Calculated properties

We ran r²SCAN+rVV10 on YTeCl (Pmmn) and found that its cell volume V is 197.5 Å³ and its number of atoms in the cell is 6.
When Na₂BiPO₆ (R-3) is calculated with PBEsol, the volume of the unit cell (hexagonal axes, Z = 3) is 320.4 Å³ and the volume per atom is 10.68 Å³.
When Ti₄Nb₄Ta₄CoCu₃ (P-43m) is calculated with PBEsol, the volume of the conventional unit cell (16 atoms) is 249.5 Å³.
We ran PBE on HfTaFe₂Sb₂ (I-42d) and found that its cell volume V (24 atoms) is 439.7 Å³.